We ran r2SCAN on CaRhZn₅ (P4/mmm) and found that its volume of the conventional unit cell is 126.6 Å³ and its number of atoms in the cell is 7.
We ran r2SCAN+rVV10 on NaCaAs (Pnma) and found that its volume of the conventional unit cell is 289.4 Å³, its number of formula units Z is 4 and its volume per atom is 24.12 Å³.
When AlGa3As4 (Pm-3m) is calculated with PBE, the volume of the conventional unit cell is 155.3 Å³ and the number of atoms in the cell is 8.
When Li₄SrAs₂ (R-3m) is calculated with r2SCAN, the volume of the conventional unit cell (hexagonal axes) is 402.0 Å³ and the number of atoms in the cell is 21.
When Ni₃PdO₄ (Pm-3m) is calculated with r2SCAN+U, the volume of the conventional unit cell (Z = 1) is 78.96 Å³.
When LiYAuTl (F-43m) is calculated with r2SCAN, the volume of the conventional unit cell (16 atoms) is 323.7 Å³ and the volume per atom is 20.23 Å³.
When BaCuThPS2 (Cmcm) is calculated with HSE06, the volume of the conventional unit cell is 595.7 Å³ and the number of atoms in the cell is 24.
When Cd₃Zn₄SSe₆ (Cm) is calculated with PET-OMat-S (machine-learned potential), the volume of the conventional unit cell is 716.9 Å³, the number of atoms in the cell is 28 and the volume per atom is 25.60 Å³.
We ran PET-OMat-S (machine-learned potential) on SrNi₂In₂ (C2/m) and found that its volume of the conventional unit cell (10 atoms) is 218.1 Å³.
We ran r2SCAN on TmAgSn (P-62m) and found that its volume of the conventional unit cell (Z = 3) is 205.3 Å³.
We ran r2SCAN+rVV10 on Rb2HfS3 (P63/mcm) and found that its volume of the conventional unit cell is 332.8 Å³ and its number of atoms in the cell is 12.
When MoSi2-type Ti₂Pd (I4/mmm) is calculated with r2SCAN, the volume of the conventional unit cell (Z = 2) is 95.81 Å³.